Simulation summary

Task: estimate the r2SCAN result for Mg3Pt3CuZn2 (space group P-62m).
Answer: mean atomic volume 14.8 Å^3/atom